{"formula": "Ta2Cu2C", "sg": "R-3m", "xc": "r2SCAN+SOC", "unit cell volume (hexagonal axes) [Å³]": 202.9, "number of formula units Z": 3}
{"formula": "CaPt3Al2", "sg": "P6/mmm", "xc": "HSE06 hybrid DFT", "unit-cell volume [Å³]": 105.8, "number of formula units Z": 1, "volume per atom [Å³]": 17.63}
{"formula": "Pb2ZrSnO6", "sg": "Pmm2", "xc": "GGA-PBE", "volume of the unit cell [Å³]": 146.2, "number of formula units Z": 1}
{"formula": "TaNb2CN2", "sg": "P3m1", "xc": "PET-MAD-S 1.6 (machine-learned potential)", "cell volume V [Å³]": 66.66, "number of formula units Z": 1}
{"formula": "Na2RhO2F", "sg": "P-3m1", "xc": "r2SCAN+D3(BJ)", "cell volume V (Z = 1) [Å³]": 65.40}
{"formula": "GeTi2O6", "sg": "C222", "xc": "GGA-PBEsol", "cell volume (18 atoms) [Å³]": 338.4}
{"formula": "Ba2CaZn3O3S3", "sg": "R3", "xc": "r2SCAN+D3(BJ)-ATM", "unit cell volume (hexagonal axes, Z = 3) [Å³]": 705.4, "volume per atom [Å³]": 19.59}
{"formula": "Ba6SnO8", "sg": "Fm-3m", "xc": "r2SCAN meta-GGA", "volume of the conventional unit cell (Z = 4) [Å³]": 1252, "volume per atom [Å³]": 20.86}
{"formula": "Ca3VN3", "sg": "Cmcm", "xc": "r2SCAN meta-GGA", "unit cell volume [Å³]": 446.0, "number of formula units Z": 4}
{"formula": "α-WB", "sg": "I41/amd", "xc": "GGA-PBEsol", "cell volume V (16 atoms) [Å³]": 164.5}
{"formula": "Li3TaS3Te", "sg": "R3m", "xc": "GGA-PBEsol", "cell volume (hexagonal axes, 24 atoms) [Å³]": 688.6, "volume per atom [Å³]": 28.69}
{"formula": "NiPd", "sg": "R-3m", "xc": "EAM (force field)", "cell volume V (hexagonal axes, Z = 3) [Å³]": 79.22}